DFT results

SnSiO₄ (space group I4₁/a) by PET-OMAD-S+D3(BJ) (machine-learned potential) → cell volume (24 atoms) 230.5 Å³
Y2TiMoCSi2 (space group Cm) by r2SCAN → cell volume (14 atoms) 250.5 Å³
Ag₂InGaF₆ (space group C2/m) by r²SCAN+SOC → cell volume 275.0 Å³, number of atoms in the cell 20
Ba₂Au₂Sn₃ (space group Cmcm) by r2SCAN → cell volume 830.5 Å³, number of atoms in the cell 28
Ce₇N₈Te₂ (space group C2/m) by r²SCAN+rVV10 → cell volume 642.9 Å³, number of atoms in the cell 34, volume per atom 18.91 Å³
Mg₃Ga₃Si₂SbO₁₄ (space group P321) by HSE06 → cell volume 255.4 Å³, number of atoms in the cell 23, volume per atom 11.11 Å³
GdRu₂B₂ (space group Fddd) by r2SCAN → cell volume (40 atoms) 576.4 Å³
Ca₄Ag₃AuSb₄ (space group Imm2) by HSE06 → cell volume (Z = 2) 621.6 Å³
VCrTi2Ta2C6 (space group C2) by r2SCAN (remark: doubtful) → cell volume (24 atoms) 244.3 Å³
Sc₂Zr₄Ga₃C₃ (space group C2/c) by r2SCAN → cell volume (Z = 4) 822.2 Å³
Li₃B₂C₆ (space group Fmm2) by PBEsol → cell volume 336.6 Å³, number of formula units Z 4
RbCu₂VS₄ (space group Ama2) by HSE06 → cell volume 762.0 Å³, number of formula units Z 4